According to r2SCAN+SOC, arsenic substituting for silicon (AsSi) (next to 2 Co and 2 Ni) in Co3NiSi8 (space group P4/mmm) (substitution level 1/32) (remark: doubtful: it includes the strain energy of another functional's geometry) has a substitution energy of 0.93 eV.
At the r2SCAN+U level, Cu15Fe3Sc16AlTiO38N (space group Cm) shows a density of 4.55 g/cm³ and an energy above competing phases of 57 meV/atom.
According to HSE06 hybrid DFT, Mg2Y2CuAu3 (space group I4mm) has a density of states within about 0.2 eV of the Fermi level of 0.480 states/eV per atom.
According to r2SCAN+rVV10, C11H11IN4O (space group P-1) has a mean Bader basin volume (C) of 9.0 Å³, a mean Bader basin volume (H) of 5.7 Å³, a mean Bader basin volume (O) of 16.5 Å³, a mean Bader basin volume (N) of 12.8 Å³ and a mean Bader basin volume (I) of 56.8 Å³.
According to r2SCAN meta-GGA, Sc2Ti2GeSi (space group P4mm) has an electrons per atom (filled shells, Ge 4p) of 3.4, a band centre from the Fermi level (filled shells, Ge 4p) of -2.58 eV, an electrons per atom (filled shells, Si 3p) of 3.4 and a band centre from the Fermi level (filled shells, Si 3p) of -2.58 eV.
At the r2SCAN meta-GGA level, Ag2MgZr2F14 (space group C2/m) (remark: has imaginary modes) shows a most imaginary phonon frequency of -22 cm-1, a highest phonon frequency of 657 cm-1 and a highest longitudinal phonon frequency at gamma of 654 cm-1.
At the r2SCAN meta-GGA level, Y2CuIn3 (space group P3m1) shows a unscreened plasma energy of free electrons of 2.11 eV, a least unscreened plasma energy over polarisations of 1.39 eV, a lowest plasmon of 12.08 eV, a sunlight absorbed by an opaque piece of 46 %, a daylight through a 10 nm film of 21 % and a width of hyperbolic range of 0.02 eV.
At the HSEsol level, Sr7PtGa16Te16Se16 (space group P2) shows a net moment of 0.00 μB/atom.
At the r2SCAN meta-GGA level, Ba2SrY4O9 (space group R3) shows a volume of 16.8 Å³/atom.
At the r2SCAN+U level, the (100) BaMo(BO3)2 surface (space group P-1) (top layer half a plane of O, then B, O, half a plane of O and BaMo) shows a moment within spheres of topmost atoms (Mo) of 1.11 μB.
According to r2SCAN+rVV10, GeTe3 (space group Pmm2) has a permittivity at 633 nm (ε1) of -9.3 and a permittivity at 633 nm (ε2) of 21.
At the r2SCAN meta-GGA level, a complex of indium substituting for hafnium and lanthanum substituting for hafnium (InHf–LaHf) in monoclinic hafnium oxide (space group P2_1/c) shows a lowest energy found relative to the nearest pair (charge -2, 4.54 Å apart) of 0.01 eV.
According to r2SCAN with spin–orbit coupling, LiSO3Br (space group C2/m) has a valence spin splitting of 0.00 meV, a valence spin splitting coefficient α of 0.00 eV Å, a conduction spin splitting of 0.00 meV and a conduction spin splitting coefficient α of 0.00 eV Å.
According to r2SCAN+rVV10, amorphous La47Al28Hf25 oxide (remark: a learned potential made the glass; this method failed its lab check; its conductivities tend to be low) has a Allen-Feldman thermal conductivity at 300 K of 0.729 W/(m K) and a thermal diffusivity at 300 K of 0.329 mm²/s.
According to r2SCAN meta-GGA, HfRh8Sb2 (space group Immm) has a width of hyperbolic range of 0.00 eV and a mean interband ε2 from 800 to 2500 nm of 59.
According to r2SCAN meta-GGA, Mg5RhIn2 (space group I4/mmm) has a field gradient Vzz (In) of -1.05 ×10²¹ V/m², a field gradient's asymmetry (In) of 0.00, a quadrupole coupling size (In) of 19.6 MHz and a highest NQR line (In) of 3.26 MHz.
At the DD-RSH-CAM level, CdZn3S2Se2 (space group Amm2) shows a calculated band gap of 2.76 eV.
According to r2SCAN meta-GGA, Ru2AlGe (space group Fm-3m) has a states at the Fermi level per eV per atom of its element (Ru 4d) of 0.73, a states at the Fermi level per eV per atom of its element (Al 3p) of 0.10, a states at the Fermi level per eV per atom of its element (Ge 4s) of 0.052 and a states at the Fermi level per eV per atom of its element (Ge 4p) of 0.10.
At the r2SCAN+rVV10 level, SiO2-B2O3-TiO2 glass (29 mol% B2O3 and 6.5 mol% TiO2, balance SiO2) (remark: a learned potential made the glass; the cells have voids; this method failed its lab check; its conductivities tend to be low) shows a Allen-Feldman thermal conductivity (600 K) of 0.903 W/(m K).
At the r2SCAN meta-GGA level, Mg4In3Bi (space group Pmma) shows a reflectance (450 nm) of 81 %, a reflectance (550 nm) of 77 %, a reflectance (633 nm) of 78 % and a reflectance (650 nm) of 79 %.
According to r2SCAN meta-GGA, EuMgH4 (space group Cmc2_1) has an energy above hull of 0.0 meV/atom, a cohesive energy of 2.69 eV/atom and a density of 4.27 g/cm³.
At the r2SCAN meta-GGA level, MgSc2HfN4 (space group P2/m) shows a bulk modulus of 213 GPa.
At the DD-RSH-CAM level, carbon substituting for arsenic (CAs) in SrLaAsSe (space group R3m) shows a transition level above valence band (0/-1) of 0.85 eV and a transition level below conduction band (0/-1) of 0.62 eV.
According to r2SCAN with spin–orbit coupling, n-type conduction in Al2Si2O5(OH)4 (space group P1) has a Seebeck coefficient at 900 K (doping 1e+18 per cm³) of -544 μV/K, a Seebeck coefficient at 900 K (doping 1e+19 per cm³) of -348 μV/K and a Seebeck coefficient at 900 K (doping 1e+20 per cm³) of -164 μV/K.
At the HSE06 with spin–orbit coupling level, n-type conduction in ZrSnF6 (space group Fm-3m) shows a highest power factor over relaxation time (300 K) of 16 ×10¹⁰ W/(m K² s), a highest power factor over relaxation time (600 K) of 32 ×10¹⁰ W/(m K² s) and a highest power factor over relaxation time (900 K) of 37 ×10¹⁰ W/(m K² s).
According to r2SCAN+D3(BJ)-ATM, the (100) silver copper sulfide surface (space group Pnma) (slab thickness = 4.0 Å) has a surface ionization energy of 3.32 eV.
At the r2SCAN meta-GGA level, MgTi2Pt2 (space group P4/mbm) shows a field gradient Vzz (Mg) of 1.36 ×10²¹ V/m², a field gradient's asymmetry (Mg) of 0.00, a quadrupole coupling size (Mg) of 6.53 MHz, a highest NQR line (Mg) of 1.96 MHz, a field gradient Vzz (Ti) of -3.41 ×10²¹ V/m² and a field gradient's asymmetry (Ti) of 0.97.
According to r2SCAN+U, Mg2SnVO6 (space group P1) has a shear modulus of 96.6 GPa, a Young's modulus of 246 GPa, a Poisson ratio of 0.27, a density of 4.97 g/cm³, a hydrostatic bulk modulus of 180 GPa and a universal anisotropy index of 0.06.
According to r2SCAN+rVV10, Sn4BiSb2 (space group R-3m) has a states at the Fermi level per eV per atom of its element (Sn 5s) of 0.086, a states at the Fermi level per eV per atom of its element (Sn 5p) of 0.22, a states at the Fermi level per eV per atom of its element (Bi 6s) of 0.016, a states at the Fermi level per eV per atom of its element (Bi 6p) of 0.40, a states at the Fermi level per eV per atom of its element (Sb 5s) of 0.030 and a states at the Fermi level per eV per atom of its element (Sb 5p) of 0.28.
According to HSE06 hybrid DFT, Mg6Sn2Si (space group Immm) has a calculated band gap of 0.34 eV.
At the r2SCAN with spin–orbit coupling level, PbTe (space group P63/mmc) (remark: The undoped crystal's own electrons and holes change the coefficient by 10 μV/K or more up to 10²⁰ per cm³ at 300 K, up to 10²¹ at 600 K and up to 10²¹ at 900 K, and the second set's often at heavier doping and lower temperature too. Those values hang on the overlap, and on giving electrons and holes the same relaxation time. r2SCAN can close a real gap. HSE06 gives these bands no gap) shows a undoped Seebeck coefficient (600 K) of 7 μV/K and a undoped Seebeck coefficient (900 K) of 2 μV/K.
According to r2SCAN+rVV10, Ca2LaBiN (space group P4/mmm) has an interband ε2 (0.5 eV) of 17, an interband ε2 (0.75 eV) of 13, an interband ε2 (1 eV) of 6.6, an interband ε2 (1.25 eV) of 4.4, an interband ε2 (1.5 eV) of 3.1 and an interband ε2 (2 eV) of 2.3.